DFT results

crystal  symmetry  case  functional  remark  result
Hf3NbC2N2  R-3m  -  DFT-r2SCAN  -  interband ε2 (0.5 eV) 46; interband ε2 (0.75 eV) 40; interband ε2 (1 eV) 29; interband ε2 (1.25 eV) 12; interband ε2 (1.5 eV) 5.8; interband ε2 (2 eV) 2.5
hexagonal HoH<sub>3</sub>  -  -  r2SCAN+SOC  The undoped crystal's own electrons and holes change the coefficient by 10 μV/K or more up to 10¹⁹ per cm³ at 300 K, up to 10¹⁹ at 600 K and up to 10²⁰ at 900 K, and the second set's often at heavier doping and lower temperature too. Those values hang on the gap, and on giving electrons and holes the same relaxation time. r2SCAN usually makes a gap too narrow. In the DFT code and without spin-orbit coupling, HSE06 gives these bands a gap of 0.18 eV  undoped conductivity over relaxation time (300 K) 1.6 ×10¹⁸ per Ω m s; undoped conductivity over relaxation time (600 K) 3.3 ×10¹⁸ per Ω m s; undoped conductivity over relaxation time (900 K) 5.2 ×10¹⁸ per Ω m s
La12CuIn3  P4/mmm  -  DFT-r2SCAN  -  formation energy -0.25 eV per atom
Ti<sub>5</sub>Ru  #194  -  DFT-r2SCAN  -  nearest neighbours (Ti–Ru) 2.53 Å; nearest neighbours (Ti–Ti) 2.67 Å
K<sub>2</sub>Mo<sub>2</sub>O<sub>7</sub>  #15  -  DFT-HSE06  -  computed least direct gap 5.64 eV; density 3.06 g/cm³; energy above competing phases -3 meV/atom
AlAs(001)–Zr<sub>3</sub>In interface  -  -  r2SCAN with HSE06 band edges  this method failed its lab check  electron barrier 0.64 eV; hole barrier 1.36 eV
CaZn<sub>3</sub>  #166  -  DFT-r2SCAN  -  colour CIELAB (L*) 88; colour CIELAB (a*) -1; colour CIELAB (b*) 11; colour CIELAB (C*) 11
Li2VO2(PO4)  Pna21  at 300 K  DFT-r2SCAN  -  lattice thermal conductivity (a) 1.4 W/(m K); lattice thermal conductivity (b) 2.8 W/(m K); lattice thermal conductivity (c) 2.7 W/(m K)
La<sub>4</sub>CO<sub>3</sub>  #65  -  DFT-r2SCAN  -  mean interband ε2 from 800 to 2500 nm 2.9
Mn<sub>5</sub>Ga<sub>3</sub>  #65  -  r2SCAN+DMFT at 600 K with a fixed double counting, paramagnetic, from the conductivity under 0.5 eV  -  plasma energy of the conductivity under 0.5 eV by DMFT 3.49 eV
TaNbO<sub>5</sub>  #14  -  DFT-r2SCAN  -  nearest neighbours (Ta–O) 1.83 Å; nearest neighbours (Nb–O) 1.88 Å
Ba<sub>2</sub>SrBN<sub>3</sub>  #123  -  r2SCAN+SOC  The undoped crystal's own electrons and holes change the coefficient by 10 μV/K or more up to 10¹⁸ per cm³ at 900 K, and the second set's often at heavier doping and lower temperature too. Those values hang on the gap, and on giving electrons and holes the same relaxation time. r2SCAN usually makes a gap too narrow  undoped Seebeck coefficient (a, 600 K) -898 μV/K; undoped Seebeck coefficient (a, 900 K) -610 μV/K; undoped Seebeck coefficient (c, 600 K) 786 μV/K; undoped Seebeck coefficient (c, 900 K) 547 μV/K